Calculated properties

| crystal | symmetry | theory | result |
|---|---|---|---|
| RuI$_3$Br | P2$_1$/m, no. 11 | r2SCAN+rVV10 | magnitude of the spin contribution to the ruthenium magnetic moment in the presence of SOC 1.06 Bohr magnetons |
| Tl$_2$Au$_2$PuSe$_4$ | C2/m, no. 12 | r2SCAN+rVV10 | magnitude of the spin contribution to the plutonium magnetic moment in the presence of SOC 4.10 Bohr magnetons |
| NiSbAsO6 | P-31c | r2SCAN+U | magnitude of the spin contribution to the nickel magnetic moment in the presence of SOC 1.76 Bohr magnetons |
| Pd$_2$HfF$_8$ | C2/m, no. 12 | r2SCAN | magnitude of the spin contribution to the palladium magnetic moment in the presence of SOC 1.38 Bohr magnetons |